Simulation summary

Sc4Hf3O12 (R3) was studied in HSE06 hybrid DFT, where its magnetic moment per formula unit equals 0.00 μB.

Y2S3 (yttrium sesquisulfide) (No. 70) was studied in r2SCANh, where its magnetic moment per formula unit equals 0.00 μB.

InPd2Mn (No. 225) was studied in r2SCAN meta-GGA, where its magnetic moment per formula unit equals 4.45 μB.

Pd2V (No. 63) was studied in HSE06 hybrid DFT (remark: other calculations of this phase find no net moment), where its net moment equals 2.38 μB/formula unit.